Within r2SCAN, K3NaAg4(NO3)4F4 (Pm) is found to have a heat of formation of -1.04 eV/atom.
Within r2SCAN+U+rVV10, RbInVCl6 (P-31c) is found to have a heat of formation of -1.67 eV/atom.